First-principles data

According to DFT-PBEsol, wurtzite ZnS (P63mc) (started as wurtzite) has a lowest optical phonon at the zone centre (negative if imaginary) of 69.06 cm⁻¹, a mean linear thermal expansion coefficient at 300 K of 6.473 10⁻⁶/K, a thermal expansion coefficient across the c axis at 300 K of 6.801 10⁻⁶/K, a thermal expansion coefficient along the c axis at 300 K of 5.818 10⁻⁶/K, a mean Grüneisen parameter at 300 K of 0.787 and a heat capacity at constant pressure at 300 K of 45.20 J/(mol K). Experiment gives ZnS (P63mc) a linear thermal expansion coefficient of 6.2 10⁻⁶/K (wurtzite 2H, 298 K, average coefficient). Experiment gives ZnS (phase not stated) a heat capacity of 45.2 J/(mol K) (298 K). Experiment gives ZnS (zincblende, F-43m) a Grüneisen parameter of -0.14 (low-temperature limit, from thermal expansion). At the DFT-PBEsol level, GaAlSb<sub>2</sub> (P-4m2, no. 115) shows a lowest optical phonon at the zone centre (negative if imaginary) of 52.22 cm⁻¹, a mean linear thermal expansion coefficient at 300 K of 5.338 10⁻⁶/K, a mean Grüneisen parameter at 300 K of 0.633, a heat capacity at constant pressure at 300 K of 93.44 J/(mol K) and an entropy at 298.15 K of 144.00 J/(mol K). According to PET-OMAD-S (machine-learned potential), anti-CdCl2-type Cs2O (R-3m) (at 3 GPa) has a lowest optical phonon at the zone centre (negative if imaginary) of 70.41 cm⁻¹, a mean linear thermal expansion coefficient at 300 K of 28.18 10⁻⁶/K, a thermal expansion coefficient across the c axis at 300 K of 77.63 10⁻⁶/K, a thermal expansion coefficient along the c axis at 300 K of -70.71 10⁻⁶/K, a mean Grüneisen parameter at 300 K of 1.572 and a heat capacity at constant pressure at 300 K of 74.64 J/(mol K). Experimentally, Cs2O (R-3m) at ambient pressure has a heat capacity of 76 J/(mol K) (298 K). At the DFT-PBEsol level, chalcopyrite AgInTe<sub>2</sub> shows a lowest optical phonon at the zone centre (negative if imaginary) of 30.61 cm⁻¹, a mean linear thermal expansion coefficient at 300 K of 5.142 10⁻⁶/K, a mean Grüneisen parameter at 300 K of 0.562, a heat capacity at constant pressure at 300 K of 97.56 J/(mol K) and an entropy at 298.15 K of 189.44 J/(mol K). When AgInTe2 (I-42d) is measured, the linear thermal expansion coefficient is 5.5 10⁻⁶/K. According to DFT-PBEsol, δ′-LiAl3 (Pm-3m) has a lowest optical phonon at the zone centre (negative if imaginary) of 214.3 cm⁻¹, a mean linear thermal expansion coefficient at 300 K of 18.25 10⁻⁶/K, a mean Grüneisen parameter at 300 K of 1.579, a heat capacity at constant pressure at 300 K of 91.96 J/(mol K) and an entropy at 298.15 K of 97.72 J/(mol K). At the DFT-PBEsol level, AuCu I (under an applied pressure of 3 GPa) shows a lowest optical phonon at the zone centre (negative if imaginary) of 159.2 cm⁻¹, a mean linear thermal expansion coefficient at 300 K of 12.54 10⁻⁶/K, a mean Grüneisen parameter at 300 K of 2.440, a heat capacity at constant pressure at 300 K of 49.78 J/(mol K) and an entropy at 298.15 K of 78.50 J/(mol K). As measured, AuCu (phase not stated) at ambient pressure has a heat capacity of 11.9 cal/(mol K) (298.15 K) and a standard entropy of 19.1 cal/(mol K) (298.15 K). As measured, AuCu (ordered, face-centred tetragonal, P4/mmm) at ambient pressure has a linear thermal expansion coefficient of 13.3 10⁻⁶/K (293 K). At the DFT-PBEsol level, CaGaGeH (P3m1, no. 156) shows a lowest optical phonon at the zone centre (negative if imaginary) of 149.3 cm⁻¹, a mean linear thermal expansion coefficient at 300 K of 15.62 10⁻⁶/K, a thermal expansion coefficient across the c axis at 300 K of 11.26 10⁻⁶/K, a thermal expansion coefficient along the c axis at 300 K of 24.34 10⁻⁶/K, a mean Grüneisen parameter at 300 K of 1.275 and a heat capacity at constant pressure at 300 K of 79.00 J/(mol K). According to DFT-PBEsol, L12 Pd<sub>3</sub>Ti has a lowest optical phonon at the zone centre (negative if imaginary) of 143.9 cm⁻¹, a mean linear thermal expansion coefficient at 300 K of 10.06 10⁻⁶/K, a mean Grüneisen parameter at 300 K of 2.295, a heat capacity at constant pressure at 300 K of 97.44 J/(mol K) and an entropy at 298.15 K of 132.20 J/(mol K). At the DFT-PBEsol level, IrCuAl<sub>2</sub> (P-6m2, no. 187) shows a lowest optical phonon at the zone centre (negative if imaginary) of 84.01 cm⁻¹, a mean linear thermal expansion coefficient at 300 K of 11.62 10⁻⁶/K, a thermal expansion coefficient across the c axis at 300 K of 12.28 10⁻⁶/K, a thermal expansion coefficient along the c axis at 300 K of 10.29 10⁻⁶/K, a mean Grüneisen parameter at 300 K of 2.007 and a heat capacity at constant pressure at 300 K of 94.40 J/(mol K). According to DFT-PBEsol, BaAgAs (P6<sub>3</sub>/mmc, no. 194) has a lowest optical phonon at the zone centre (negative if imaginary) of 64.11 cm⁻¹, a mean linear thermal expansion coefficient at 300 K of 14.82 10⁻⁶/K, a thermal expansion coefficient across the c axis at 300 K of 13.52 10⁻⁶/K, a thermal expansion coefficient along the c axis at 300 K of 17.43 10⁻⁶/K, a mean Grüneisen parameter at 300 K of 1.479 and a heat capacity at constant pressure at 300 K of 74.52 J/(mol K). At the DFT-PBEsol level, K<sub>2</sub>PdBr<sub>4</sub> (P4/mmm, no. 123) shows a lowest optical phonon at the zone centre (negative if imaginary) of 47.05 cm⁻¹, a mean linear thermal expansion coefficient at 300 K of 47.37 10⁻⁶/K, a thermal expansion coefficient across the c axis at 300 K of 34.20 10⁻⁶/K, a thermal expansion coefficient along the c axis at 300 K of 73.72 10⁻⁶/K, a mean Grüneisen parameter at 300 K of 1.417 and a heat capacity at constant pressure at 300 K of 179.90 J/(mol K). At the PET-OMAD-S (machine-learned potential) level, rhombohedral KO<sub>3</sub>Nb shows a lowest optical phonon at the zone centre (negative if imaginary) of 174.3 cm⁻¹, a mean linear thermal expansion coefficient at 300 K of 2.858 10⁻⁶/K, a thermal expansion coefficient across the c axis at 300 K of 3.837 10⁻⁶/K, a thermal expansion coefficient along the c axis at 300 K of 0.901 10⁻⁶/K, a mean Grüneisen parameter at 300 K of 0.403 and a heat capacity at constant pressure at 300 K of 101.40 J/(mol K). As measured, KO3Nb (orthorhombic, Amm2) has a linear thermal expansion coefficient of 5 10⁻⁶/K (293 to 473 K, mean linear, averaged over directions). As measured, KO3Nb (phase not stated) has a linear thermal expansion coefficient of 6 10⁻⁶/K (273 to 473 K, mean linear coefficient).